DFT results

low-temperature 4H-strontium manganese trioxide was studied in PBEsol (remark: not the ground state), where its unit-cell volume (40 atoms) equals 462.4 Å³. Fe2MoO6 (P42/mnm) was studied in r²SCAN+U, where its unit cell volume (Z = 2) equals 191.9 Å³ and its volume per atom equals 10.66 Å³. Within r2SCAN, CaTbCuSe$_2$S (Cmcm, no. 63) is found to have a unit-cell volume (24 atoms) of 532.1 Å³. Within r²SCAN+U, Al$_2$VO$_4$(PO$_4$) (C2, no. 5) is found to have a unit cell volume (48 atoms) of 798.7 Å³. BaGdFe$_2$O$_5$ (P4/mmm, no. 123) was studied in r2SCAN, where its volume of the conventional unit cell equals 115.6 Å³, its number of atoms in the cell equals 9 and its volume per atom equals 12.84 Å³. RhCu9Al8 (P-3m1) was studied in r2SCAN, where its unit cell volume equals 229.7 Å³ and its number of atoms in the cell equals 18. Within SG4, Sc2SnO2 (I4/mmm) is found to have a unit cell volume of 166.7 Å³ and a number of formula units Z of 2. Within r2SCAN, SrCaMoTe$_4$ (P2/m, no. 10) is found to have a volume of the unit cell of 1808 Å³, a number of formula units Z of 8 and a volume per atom of 32.29 Å³. Pb4GeTe5 (I4) was studied in r²SCAN+rVV10, where its cell volume (20 atoms) equals 658.5 Å³. carbon (Fd$\bar{3}$m, no. 227) was studied in LAK, where its volume of the conventional unit cell equals 45.60 Å³ and its number of atoms in the cell equals 8. Within r2SCAN, KAl(CN$_2$)$_2$ (P$\bar{4}$n2, no. 118) is found to have a volume of the unit cell (Z = 2) of 287.0 Å³. Mg$_4$GeTeSe$_4$ (I4/m, no. 87) was studied in PET-OMat-S (machine-learned potential), where its conventional cell volume equals 448.4 Å³, its number of formula units Z equals 2 and its volume per atom equals 22.42 Å³. Within PBEsol, Ca2AuGa (Amm2) is found to have a unit-cell volume (8 atoms) of 200.1 Å³. Li8Sb2Te (I4/mmm) was studied in r2SCAN, where its conventional cell volume (Z = 2) equals 420.2 Å³. Cs3TeO4H (P-43m) was studied in B1WC, where its unit cell volume (Z = 1) equals 237.0 Å³. Within r2SCAN, LiTlCl2 (Cmcm) is found to have a cell volume of 411.3 Å³ and a number of formula units Z of 4.